* a-SiO<sub>2</sub>/(In,Lu)O<sub>x</sub>/a-HfO<sub>2</sub> (In:Lu = 75:25 in the interlayer): DFT (r2SCAN) (remark: a learned potential made the glass) threshold voltage shift ΔV<sub>th</sub> -0.205 V, added stack thickness Δt 2.39 Å, energy per cation relative to the crystalline oxide 0.345 eV
* amorphous SiO<sub>2</sub>/predominantly crystalline HfO<sub>2</sub> with an oxide layer of 50% niobium and 50% thallium: DFT (r2SCAN) (remark: a learned potential made the glass) threshold voltage shift ΔV<sub>th</sub> -0.577 V, added stack thickness Δt 3.098 Å, energy per cation relative to the crystalline oxide -0.525 eV
* amorphous SiO2/HfO2 with an oxide layer of 75% Na and 25% Zr: DFT (r2SCAN) (remark: a learned potential made the glass) threshold voltage shift ΔV<sub>th</sub> -1.35 V, added stack thickness Δt 1.90 Å, energy per cation relative to the crystalline oxide -0.900 eV